Calculated properties

KLuTe2 (R-3m) by DFT (r2SCAN) -> volume of the unit cell (hexagonal axes, 12 atoms) 413.4 Å³
trigonal GaAlBi2 (#156) by PBE+D3 -> volume of the unit cell 131.8 Å³, number of formula units Z 1, volume per atom 32.95 Å³
Pd5Cd (C2/m) by DFT (PBEsol) -> volume of the unit cell 181.7 Å³, number of atoms in the cell 12
Sc3PdAl3Si2 (P-62m) by MACE-MPA-0 (machine-learned potential) -> volume of the unit cell (Z = 1) 154.4 Å³
hexagonal vanadium(IV) sulfide (#194) by HSE06+D3(BJ) -> volume of the unit cell 195.2 Å³, number of atoms in the cell 12
fluorite-type tin(IV) oxide by WC -> volume of the unit cell (Z = 4) 135.9 Å³, volume per atom 11.32 Å³
tetragonal WNb6Pd (#139) by DFT-LDA -> volume of the unit cell 266.3 Å³, number of atoms in the cell 16
trigonal Al4TeSe2S (#156) by PBE+D3(BJ) -> volume of the unit cell 200.9 Å³, number of atoms in the cell 8
tetragonal CdZnGeSiAs4 (#82) by DFT (r2SCAN) -> volume of the unit cell 372.6 Å³, number of formula units Z 2
vacancy-ordered double perovskite cesium hexaiodoplatinate(IV) by DFT (r2SCAN) -> volume of the unit cell 1548 Å³, number of atoms in the cell 36
monoclinic PbSnSeTe (#10) by DFT (r2SCAN) -> volume of the unit cell (8 atoms) 247.3 Å³, volume per atom 30.92 Å³
P-copper tungsten sulfide by PET-OMAD-S+D3(BJ) (machine-learned potential) -> volume of the unit cell 136.7 Å³, number of formula units Z 1, volume per atom 19.53 Å³
tetragonal FeZn2Cu (#123) by PET-OMat-S (machine-learned potential) -> volume of the unit cell 51.04 Å³, number of formula units Z 1
trigonal Al2VSe2S2 (#164) by r²SCAN+rVV10 -> volume of the unit cell 149.6 Å³, number of atoms in the cell 7
triclinic K2GeH2 (#2) by DFT (r2SCAN) -> volume of the unit cell 316.6 Å³, number of atoms in the cell 10
La4IrAsTe2 (P2/m) by r²SCAN+rVV10 -> volume of the unit cell (8 atoms) 249.4 Å³
PbCdTe2 (R-3m) by DFT-LDA -> volume of the unit cell (hexagonal axes, 12 atoms) 350.7 Å³
rhombohedral TiSn2S3Se3 (#146) by r²SCAN+D3(BJ) -> volume of the unit cell (hexagonal axes, 27 atoms) 639.8 Å³
tetragonal RhAl4 (#87) by BEEF-vdW -> volume of the unit cell (10 atoms) 149.7 Å³
cubic ScNiZnAl (#216) by hybrid DFT (HSE06) -> volume of the unit cell 237.3 Å³, number of formula units Z 4
CsCl-type caesium bromide by hybrid DFT (HSE06) -> volume of the unit cell 82.89 Å³, number of formula units Z 1
orthorhombic La2TaNb3Ru4 (#21) by PET-OMat-S (machine-learned potential) -> volume of the unit cell 423.8 Å³, number of formula units Z 2, volume per atom 21.19 Å³
monoclinic BiSb3As4S4 (#8) by vdW-DF2 -> volume of the unit cell 700.0 Å³, number of formula units Z 2
monoclinic MoNi2Pt2 (#12) by DFT (r2SCAN) -> volume of the unit cell 133.7 Å³, number of formula units Z 2
monoclinic TaNbPt10 (#12) by PET-OMat-S (machine-learned potential) -> volume of the unit cell 380.9 Å³, number of formula units Z 2
Ti2NbMo3 (Pm) by DFT (r2SCAN) -> volume of the unit cell (6 atoms) 97.03 Å³
tetragonal BaAl2ThO6 (#123) by DFT (r2SCAN) -> volume of the unit cell 112.0 Å³, number of atoms in the cell 10
tetragonal RbKBa2P2 (#115) by AM05 -> volume of the unit cell 223.7 Å³, number of formula units Z 1
trigonal WTiC (#164) by r²SCAN+SOC -> volume of the unit cell (Z = 2) 75.48 Å³
tetragonal YB2C2 (#127) by r²SCAN+rVV10 -> volume of the unit cell 101.3 Å³, number of formula units Z 2
orthorhombic TiNbS4 (#65) by DFT (PBEsol) -> volume of the unit cell (12 atoms) 232.2 Å³
W3ReS4Se4 (P-6m2) by PBE+D3(BJ) -> volume of the unit cell 223.2 Å³, number of formula units Z 1